First-principles data

According to r²SCAN, Ca1 Ge2 La1 Mg2 [P-3m1, trigonal] has a bulk modulus B_0 of 53 GPa.
According to r²SCAN, Mn1 Pt2 Sc1 [P4/mmm, tetragonal] has a bulk modulus B_0 of 164 GPa.
According to r²SCAN, Sc3PtGa2 [P4/mmm] has a bulk modulus B_0 of 100 GPa.
At the r²SCAN level, Cu1 Ga1 Ge1 Ti1 [P4/nmm, tetragonal] shows a bulk modulus B_0 of 123 GPa.
According to PBEsol, K2 O6 Ru1 Sc1 [Fm-3m, cubic] has a bulk modulus B_0 of 143 GPa.
At the r²SCAN level, Cu2 La2 Sn3 [Cmcm, orthorhombic] shows a bulk modulus B_0 of 73 GPa.
At the r²SCAN level, sodium oxalate [P21/c, monoclinic] shows a bulk modulus B_0 of 43 GPa.
According to r²SCAN+rVV10, Au2 Hg1 In1 [Pmmn, orthorhombic] has a bulk modulus B_0 of 78 GPa.
According to r²SCAN, AuCu3-type YbSn3 has a bulk modulus B_0 of 55 GPa.
In experiments on Y2Si2O7 (γ, P21/c), the bulk modulus is 112 GPa (ceramic). According to r²SCAN+rVV10, Y2Si2O7 [C2/m] has a bulk modulus B_0 of 118 GPa.
At the r²SCAN level, Ge2 Hf1 Ni1 O7 [P1, triclinic] shows a bulk modulus B_0 of 109 GPa.
According to r²SCAN+rVV10, Bi1 La5 Se4 [Immm, orthorhombic] has a bulk modulus B_0 of 70 GPa.
According to r²SCAN, Au3 Hf3 Ir2 [P-62m, hexagonal] has a bulk modulus B_0 of 176 GPa.
At the r²SCAN level, Hf5Se4 [I4/m] shows a bulk modulus B_0 of 95 GPa.
At the PET-OMat-S (machine-learned potential) level, Zr2V3Cu [R-3m] shows a bulk modulus B_0 of 126 GPa.
At the r²SCAN level, Al1 Ta1 Ti2 [P4/mmm, tetragonal] shows a bulk modulus B_0 of 132 GPa.